First-principles data

Lu2ZrO5 in Cmcm by PET-MAD, harmonic, on a structure that the potential relaxed and DFT didn't => upper-to-lower edge frequency ratio of the lowest phonon band gap (machine-learning potential, 1 if no gap) 1, zero-point energy from a machine-learned potential 60.0 meV atom⁻¹, MLIP vibrational entropy S_vib at 298 K 173.6 J/(mol K)
Ba4CoNbO8 in Cmmm by r2SCAN+U => C_v(50 K) 69 J/(mol K), C_v(100 K) 157 J/(mol K), C_v(200 K) 253 J/(mol K), C_v(298 K) 295 J/(mol K), C_v(600 K) 333 J/(mol K), C_v(1000 K) 343 J/(mol K)
CoGe in Pnma by PBEsol+DMFT => Sommerfeld parameter γ 5.412 mJ/(mol K²)
Se₀.₇As₀.₂₅S₀.₀₅ glass by r2SCAN+rVV10 (remark: a learned potential made the glass) => vibrational entropy at 300 K 5.12 k_B per atom, vibrational zero-point energy 26.3 meV atom⁻¹
tetragonal Co₂NiAl in P4/mmm, uniaxial strain ∥ [110]: -3% by PBEsol+DMFT => Sommerfeld parameter γ 58.48 mJ/(mol K²)
rhombohedral BaRh₂As in R3̄m by PBEsol+DMFT => Sommerfeld parameter γ 4.228 mJ/(mol K²)
monoclinic CsRbHf₄Zr₄N₁₀ in P2/m by r2SCAN+rVV10, harmonic, at constant volume => harmonic phonon specific heat C_ph at 298 K using the r2SCAN functional 396 J/(mol K)
monoclinic Ca₄Pd₂Ag in Cm by r²SCAN => energy above the hull (EAH) 43 meV atom⁻¹, E_coh 3.26 eV atom⁻¹, Fermi-level density of states 0.38 per eV per atom, γ_band 6.23 mJ/(mol K²), mass per unit volume 4.16 g/cm³
LaCu6Ga6 in Immm by r²SCAN => energy above the hull (EAH) 25 meV atom⁻¹, E_coh 3.69 eV atom⁻¹, Fermi-level density of states 0.23 per eV per atom, γ_band 7.0 mJ/(mol K²), mass per unit volume 8.06 g/cm³
YScRu in P-62m by r²SCAN => energy above the hull (EAH) 44 meV atom⁻¹, E_coh 5.21 eV atom⁻¹, Fermi-level density of states 0.24 per eV per atom, γ_band 1.71 mJ/(mol K²), mass per unit volume 6.06 g/cm³
cubic Sr₃B₂N₄ in Pm3̄m by r²SCAN => C_v(50 K) 45.0 J/(mol K), C_v(100 K) 97.2 J/(mol K), C_v(200 K) 144.9 J/(mol K), C_v(298 K) 167.4 J/(mol K), C_v(600 K) 198.0 J/(mol K), C_v(1000 K) 212.4 J/(mol K)
hexagonal La₅Sn₃ in P6₃/mcm by r²SCAN => entropy of lattice vibrations at 50 K 79.2 J/(mol K), entropy of lattice vibrations at 100 K 185.6 J/(mol K), entropy of lattice vibrations at 200 K 313.6 J/(mol K), entropy of lattice vibrations at 298 K 391.2 J/(mol K), entropy of lattice vibrations at 600 K 529.6 J/(mol K), entropy of lattice vibrations at 1000 K 632.0 J/(mol K)
monoclinic MgAu₅ in C2/m by r²SCAN => energy above the hull (EAH) 21 meV atom⁻¹, E_coh 3.39 eV atom⁻¹, Fermi-level density of states 0.28 per eV per atom, γ_band 3.90 mJ/(mol K²), mass per unit volume 16.03 g/cm³, E_form (SOC) -0.262 eV atom⁻¹
CsFeF3 in C2/c by r2SCAN+U => entropy of lattice vibrations at 50 K 16.5 J/(mol K), entropy of lattice vibrations at 100 K 51.5 J/(mol K), entropy of lattice vibrations at 200 K 112.0 J/(mol K), entropy of lattice vibrations at 298 K 155.5 J/(mol K), entropy of lattice vibrations at 600 K 238.5 J/(mol K), entropy of lattice vibrations at 1000 K 301.0 J/(mol K)
monoclinic Zr₃BiTe in P2₁/m by r2SCAN+rVV10 => energy above the hull (EAH) 20 meV atom⁻¹, E_coh 5.28 eV atom⁻¹, Fermi-level density of states 0.57 per eV per atom, γ_band 6.70 mJ/(mol K²), mass per unit volume 8.25 g/cm³, E_form (SOC) -0.660 eV atom⁻¹
tetragonal CuZn₂Ga in P4/mmm by r²SCAN => energy above the hull (EAH) 97 meV atom⁻¹, E_coh 2.41 eV atom⁻¹, Fermi-level density of states 0.27 per eV per atom, γ_band 2.52 mJ/(mol K²), mass per unit volume 7.76 g/cm³
orthorhombic CaLaIrGa in Amm2 by r²SCAN => energy above the hull (EAH) 24 meV atom⁻¹, E_coh 4.66 eV atom⁻¹, Fermi-level density of states 0.62 per eV per atom, γ_band 5.88 mJ/(mol K²), mass per unit volume 7.36 g/cm³, E_form (SOC) -0.648 eV atom⁻¹
RbTbSe2 in R-3m by r2SCAN+rVV10 => entropy of lattice vibrations at 50 K 25.6 J/(mol K), entropy of lattice vibrations at 100 K 70.4 J/(mol K), entropy of lattice vibrations at 200 K 131.6 J/(mol K), entropy of lattice vibrations at 298 K 169.6 J/(mol K), entropy of lattice vibrations at 600 K 238.4 J/(mol K), entropy of lattice vibrations at 1000 K 289.2 J/(mol K)
ScRhAu2 in P4/mmm by PBEsol+DMFT => Sommerfeld parameter γ 1.860 mJ/(mol K²)
orthorhombic YNiCu in Pmma by r²SCAN => energy above the hull (EAH) 24 meV atom⁻¹, E_coh 4.51 eV atom⁻¹, Fermi-level density of states 0.68 per eV per atom, γ_band 4.77 mJ/(mol K²), mass per unit volume 6.62 g/cm³
tetragonal Mn₂AgZn₉ in P4/mmm by r²SCAN => energy above the hull (EAH) 15 meV atom⁻¹, E_coh 1.95 eV atom⁻¹, Fermi-level density of states 0.29 per eV per atom, γ_band 8.2 mJ/(mol K²), mass per unit volume 7.85 g/cm³
rhombohedral SnP₃ (tin triphosphide) in R3̄m by r²SCAN => C_v(50 K) 23.2 J/(mol K), C_v(100 K) 49.6 J/(mol K), C_v(200 K) 77.6 J/(mol K), C_v(298 K) 88.4 J/(mol K), C_v(600 K) 96.8 J/(mol K), C_v(1000 K) 98.8 J/(mol K)
tetragonal Y₅MgIn₄ in P4/mmm by r²SCAN => energy above the hull (EAH) 55 meV atom⁻¹, E_coh 3.71 eV atom⁻¹, Fermi-level density of states 0.53 per eV per atom, γ_band 12.5 mJ/(mol K²), mass per unit volume 5.80 g/cm³
trigonal Rh₅Co(101̄0) surface in P3̄m1, d_slab = 4.6 Å by PBEsol+DMFT => Sommerfeld parameter γ 73.20 mJ/(mol K²)